Within r2SCAN+rVV10 shifted to the HSE06 gap, KTlPb₂Cl₆ (R3) is found to have an optical absorption edge at 1 μm⁻¹ (direct transitions only) of 4.21 eV, a computed optical absorption onset relative to E_g of 0.08 eV, an optical absorption edge at 10 μm⁻¹ (direct transitions only) of 4.40 eV, a direct-transition absorption coefficient α(589 nm) of 0.00 per μm and an ideal solar conversion efficiency of a 0.5 micron thick PV cell without phonon-assisted absorption of 0.0 %.

Within r2SCAN+rVV10 shifted to the HSE06 gap, C₁₂H₁₇IO₃ (P2₁) is found to have an optical absorption edge at 1 μm⁻¹ (direct transitions only) of 4.75 eV, a computed optical absorption onset relative to E_g of 0.16 eV, an optical absorption edge at 10 μm⁻¹ (direct transitions only) of 5.51 eV, a direct-transition absorption coefficient α(589 nm) of 0.00 per μm and an ideal solar conversion efficiency of a 0.5 micron thick PV cell without phonon-assisted absorption of 0.0 %.

Al₃Cm₃Si₃O₁₂N₂ (C2) was studied in r2SCAN shifted to the HSE06 gap, where its optical absorption edge at 1 μm⁻¹ (direct transitions only) equals 5.28 eV, its computed optical absorption onset relative to E_g equals 0.28 eV, its optical absorption edge at 10 μm⁻¹ (direct transitions only) equals 5.70 eV, its direct-transition absorption coefficient α(589 nm) equals 0.00 per μm and its ideal solar conversion efficiency of a 0.5 micron thick PV cell without phonon-assisted absorption equals 0.0 %.

Within r2SCAN shifted to the HSE06 gap, thallium dichromate (P1̄) is found to have an optical absorption edge at 1 μm⁻¹ (direct transitions only) of 3.15 eV, a computed optical absorption onset relative to E_g of 0.06 eV, an optical absorption edge at 10 μm⁻¹ (direct transitions only) of 3.25 eV, a direct-transition absorption coefficient α(589 nm) of 0.00 per μm and an ideal solar conversion efficiency of a 0.5 micron thick PV cell without phonon-assisted absorption of 3.0 %.

lanthanum oxycarbonate (Cmcm) was studied in r2SCAN shifted to the HSE06 gap, where its optical absorption edge at 1 μm⁻¹ (direct transitions only) equals 5.90 eV, its computed optical absorption onset relative to E_g equals 0.44 eV, its optical absorption edge at 10 μm⁻¹ (direct transitions only) equals 6.58 eV, its direct-transition absorption coefficient α(589 nm) equals 0.00 per μm and its ideal solar conversion efficiency of a 0.5 micron thick PV cell without phonon-assisted absorption equals 0.0 %.

C₁₆H₁₄ (C2/c) was studied in r2SCAN+rVV10 shifted to the HSE06 gap, where its optical absorption edge at 1 μm⁻¹ (direct transitions only) equals 6.45 eV, its computed optical absorption onset relative to E_g equals 0.28 eV, its optical absorption edge at 10 μm⁻¹ (direct transitions only) equals 6.90 eV, its direct-transition absorption coefficient α(589 nm) equals 0.00 per μm and its ideal solar conversion efficiency of a 0.5 micron thick PV cell without phonon-assisted absorption equals 0.0 %.

Ca₂CrNbO₆ (I4/m) was studied in r2SCAN+U shifted to the HSE06 gap, where its optical absorption edge at 1 μm⁻¹ (direct transitions only) equals 4.37 eV, its computed optical absorption onset relative to E_g equals 0.77 eV, its optical absorption edge at 10 μm⁻¹ (direct transitions only) equals 4.51 eV, its direct-transition absorption coefficient α(589 nm) equals 0.00 per μm and its ideal solar conversion efficiency of a 0.5 micron thick PV cell without phonon-assisted absorption equals 0.0 %.

SbO₂H₅Cl₆ (C2/c) was studied in r2SCAN+rVV10 shifted to the HSE06 gap, where its optical absorption edge at 1 μm⁻¹ (direct transitions only) equals 3.49 eV, its computed optical absorption onset relative to E_g equals 0.31 eV, its optical absorption edge at 10 μm⁻¹ (direct transitions only) equals 3.74 eV, its direct-transition absorption coefficient α(589 nm) equals 0.00 per μm and its ideal solar conversion efficiency of a 0.5 micron thick PV cell without phonon-assisted absorption equals 1.3 %.

Sm2Si2O7 (P21/c) was studied in r2SCAN shifted to the HSE06 gap (remark: 4f levels left out), where its optical absorption edge at 1 μm⁻¹ (direct transitions only) equals 6.80 eV, its computed optical absorption onset relative to E_g equals 0.30 eV, its optical absorption edge at 10 μm⁻¹ (direct transitions only) equals 7.67 eV, its direct-transition absorption coefficient α(589 nm) equals 0.00 per μm and its ideal solar conversion efficiency of a 0.5 micron thick PV cell without phonon-assisted absorption equals 0.0 %.

Within r2SCAN+U shifted to the HSE06 gap, BiCrGeO₅ (P1̄) is found to have an optical absorption edge at 1 μm⁻¹ (direct transitions only) of 3.72 eV, a computed optical absorption onset relative to E_g of 0.44 eV, an optical absorption edge at 10 μm⁻¹ (direct transitions only) of 5.00 eV, a direct-transition absorption coefficient α(589 nm) of 0.00 per μm and an ideal solar conversion efficiency of a 0.5 micron thick PV cell without phonon-assisted absorption of 0.6 %.

NH₄Y(C₂O₄)(SO₄)·H₂O (P2₁/c) was studied in r2SCAN+rVV10 shifted to the HSE06 gap, where its optical absorption edge at 1 μm⁻¹ (direct transitions only) equals 5.38 eV, its computed optical absorption onset relative to E_g equals 0.16 eV, its optical absorption edge at 10 μm⁻¹ (direct transitions only) equals 6.51 eV, its direct-transition absorption coefficient α(589 nm) equals 0.00 per μm and its ideal solar conversion efficiency of a 0.5 micron thick PV cell without phonon-assisted absorption equals 0.0 %.

Within r2SCAN+rVV10 shifted to the HSE06 gap, C₁₈H₁₃AuFP (P1̄) is found to have an optical absorption edge at 1 μm⁻¹ (direct transitions only) of 3.87 eV, a computed optical absorption onset relative to E_g of 0.06 eV, an optical absorption edge at 10 μm⁻¹ (direct transitions only) of 3.92 eV, a direct-transition absorption coefficient α(589 nm) of 0.00 per μm and an ideal solar conversion efficiency of a 0.5 micron thick PV cell without phonon-assisted absorption of 0.1 %.

Within r2SCAN+rVV10 shifted to the HSE06 gap, C₅H₄O₄N₂ (P2₁) is found to have an optical absorption edge at 1 μm⁻¹ (direct transitions only) of 2.93 eV, a computed optical absorption onset relative to E_g of 0.11 eV, an optical absorption edge at 10 μm⁻¹ (direct transitions only) of 2.93 eV, a direct-transition absorption coefficient α(589 nm) of 0.00 per μm and an ideal solar conversion efficiency of a 0.5 micron thick PV cell without phonon-assisted absorption of 4.8 %.

NaLuO₂ (R3̄m) was studied in r2SCAN shifted to the HSE06 gap, where its optical absorption edge at 1 μm⁻¹ (direct transitions only) equals 5.62 eV, its computed optical absorption onset relative to E_g equals 0.03 eV, its optical absorption edge at 10 μm⁻¹ (direct transitions only) equals 6.55 eV, its direct-transition absorption coefficient α(589 nm) equals 0.00 per μm and its ideal solar conversion efficiency of a 0.5 micron thick PV cell without phonon-assisted absorption equals 0.0 %.

Within r2SCAN+rVV10 shifted to the HSE06 gap, Cs₃RhBr₆ (C2/m) is found to have an optical absorption edge at 1 μm⁻¹ (direct transitions only) of 3.30 eV, a computed optical absorption onset relative to E_g of 0.14 eV, an optical absorption edge at 10 μm⁻¹ (direct transitions only) of 4.09 eV, a direct-transition absorption coefficient α(589 nm) of 0.00 per μm and an ideal solar conversion efficiency of a 0.5 micron thick PV cell without phonon-assisted absorption of 1.9 %.

Within r2SCAN+rVV10 shifted to the HSE06 gap, C₁₄H₁₈Cl₄ (P2₁/c) is found to have an optical absorption edge at 1 μm⁻¹ (direct transitions only) of 5.45 eV, a computed optical absorption onset relative to E_g of 0.09 eV, an optical absorption edge at 10 μm⁻¹ (direct transitions only) of 5.45 eV, a direct-transition absorption coefficient α(589 nm) of 0.00 per μm and an ideal solar conversion efficiency of a 0.5 micron thick PV cell without phonon-assisted absorption of 0.0 %.

Cs2Nb3O5Cl7 (C2/c) was studied in r2SCAN+rVV10 shifted to the HSE06 gap, where its optical absorption edge at 1 μm⁻¹ (direct transitions only) equals 3.79 eV, its computed optical absorption onset relative to E_g equals 0.08 eV, its optical absorption edge at 10 μm⁻¹ (direct transitions only) equals 4.01 eV, its direct-transition absorption coefficient α(589 nm) equals 0.00 per μm and its ideal solar conversion efficiency of a 0.5 micron thick PV cell without phonon-assisted absorption equals 0.3 %.

P₄O₆S (P2₁/c) was studied in r2SCAN+rVV10 shifted to the HSE06 gap, where its optical absorption edge at 1 μm⁻¹ (direct transitions only) equals 4.82 eV, its computed optical absorption onset relative to E_g equals 0.22 eV, its optical absorption edge at 10 μm⁻¹ (direct transitions only) equals 5.02 eV, its direct-transition absorption coefficient α(589 nm) equals 0.00 per μm and its ideal solar conversion efficiency of a 0.5 micron thick PV cell without phonon-assisted absorption equals 0.0 %.

Within r2SCAN+rVV10 shifted to the HSE06 gap, KLaI₄ (P2/m) is found to have an optical absorption edge at 1 μm⁻¹ (direct transitions only) of 3.82 eV, a computed optical absorption onset relative to E_g of 0.44 eV, an optical absorption edge at 10 μm⁻¹ (direct transitions only) of 4.09 eV, a direct-transition absorption coefficient α(589 nm) of 0.00 per μm and an ideal solar conversion efficiency of a 0.5 micron thick PV cell without phonon-assisted absorption of 0.4 %.

RbTlAl₂Cl₈ (R3̄) was studied in r2SCAN shifted to the HSE06 gap+SOC, where its optical absorption edge at 1 μm⁻¹ (direct transitions only) equals 5.52 eV, its computed optical absorption onset relative to E_g equals 0.03 eV, its optical absorption edge at 10 μm⁻¹ (direct transitions only) equals 5.59 eV, its direct-transition absorption coefficient α(589 nm) equals 0.00 per μm and its ideal solar conversion efficiency of a 0.5 micron thick PV cell without phonon-assisted absorption equals 0.0 %.

Within r2SCAN+rVV10 shifted to the HSE06 gap, C10H10Br2Cl4CuN2 (C2/c) is found to have an optical absorption edge at 1 μm⁻¹ (direct transitions only) of 3.09 eV, a computed optical absorption onset relative to E_g of 0.10 eV, a direct-transition absorption coefficient α(589 nm) of 0.00 per μm and an ideal solar conversion efficiency of a 0.5 micron thick PV cell without phonon-assisted absorption of 2.0 %.

Within r2SCAN shifted to the HSE06 gap, Na₂YInO₄ (P2/m) is found to have an optical absorption edge at 1 μm⁻¹ (direct transitions only) of 4.24 eV, a computed optical absorption onset relative to E_g of 0.13 eV, an optical absorption edge at 10 μm⁻¹ (direct transitions only) of 5.11 eV, a direct-transition absorption coefficient α(589 nm) of 0.00 per μm and an ideal solar conversion efficiency of a 0.5 micron thick PV cell without phonon-assisted absorption of 0.0 %.

Within r2SCAN+rVV10 shifted to the HSE06 gap, RbThS2F (P21/m) is found to have an optical absorption edge at 1 μm⁻¹ (direct transitions only) of 4.15 eV, a computed optical absorption onset relative to E_g of 0.22 eV, an optical absorption edge at 10 μm⁻¹ (direct transitions only) of 4.28 eV, a direct-transition absorption coefficient α(589 nm) of 0.00 per μm and an ideal solar conversion efficiency of a 0.5 micron thick PV cell without phonon-assisted absorption of 0.0 %.

RbLaCdSe₃ (Cmcm) was studied in r2SCAN+rVV10 shifted to the HSE06 gap, where its optical absorption edge at 1 μm⁻¹ (direct transitions only) equals 3.01 eV, its computed optical absorption onset relative to E_g equals 0.07 eV, its optical absorption edge at 10 μm⁻¹ (direct transitions only) equals 3.66 eV, its direct-transition absorption coefficient α(589 nm) equals 0.00 per μm and its ideal solar conversion efficiency of a 0.5 micron thick PV cell without phonon-assisted absorption equals 4.4 %.